LuCoC2 (Amm2, No. 38) by revPBE+D3 => spin moment of Co 0.00 μB